Computed values

| crystal | space group | functional | result |
|---|---|---|---|
| Tl2CsSbBr6 | R3, no. 146 | r2SCAN shifted to the HSE06 gap + SOC | static refractive index n(0) 2.07; electronic part of the relative permittivity (εel) 4.30; RI at 589 nm 2.21; Δn (long-wavelength limit) 0.021; Δn(589 nm) 0.025; Abbe no. 9.9 |
| RhGaSr3O6 | R-3c, no. 167 | r2SCAN shifted to the HSE06 gap | static refractive index n(0) 2.06; electronic part of the relative permittivity (εel) 4.25; RI at 589 nm 2.11; Δn (long-wavelength limit) 0.137; Δn(589 nm) 0.156; Abbe no. 29 |
| TcLiCsBr6 | P312, no. 149 | r2SCAN+rVV10 shifted to the HSE06 gap | static refractive index n(0) 1.93; electronic part of the relative permittivity (εel) 3.71; RI at 589 nm 2.04; Δn (long-wavelength limit) 0.029; Δn(589 nm) 0.060; Abbe no. 8.4 |
| VNd7O4Se8 | Pbam, no. 55 | r2SCAN shifted to the HSE06 gap | static refractive index n(0) 2.39; electronic part of the relative permittivity (εel) 5.70; RI at 589 nm 2.49; Δn (long-wavelength limit) 0.152; Δn(589 nm) 0.187; energy at which direct absorption first reaches 1 per micrometre 3.31 eV |
| AlGaHgTe2Se2 | C2, no. 5 | r2SCAN+rVV10 shifted to the HSE06 gap | static refractive index n(0) 2.83; electronic part of the relative permittivity (εel) 8.00; RI at 589 nm 3.29; Δn (long-wavelength limit) 0.144; Δn(589 nm) 0.357; energy at which direct absorption first reaches 1 per micrometre 1.78 eV |
| C13H9N5O2 | P-1, no. 2 | r2SCAN+rVV10 shifted to the HSE06 gap | static refractive index n(0) 1.92; electronic part of the relative permittivity (εel) 3.68; RI at 589 nm 2.02; Δn (long-wavelength limit) 0.672; Δn(589 nm) 0.845; Abbe no. 9.0 |
| CoNiLa3SrO8 | Pm, no. 6 | r2SCAN+U shifted to the HSE06 gap | static refractive index n(0) 2.27; electronic part of the relative permittivity (εel) 5.15; RI at 589 nm 2.58; Δn (long-wavelength limit) 0.235; Δn(589 nm) 0.637; energy at which direct absorption first reaches 1 per micrometre 2.27 eV |
| In2Cu2O5 | Pna21, no. 33 | r2SCAN shifted to the HSE06 gap | static refractive index n(0) 2.13; electronic part of the relative permittivity (εel) 4.53; RI at 589 nm 2.24; Δn (long-wavelength limit) 0.129; Δn(589 nm) 0.167; energy at which direct absorption first reaches 1 per micrometre 2.87 eV |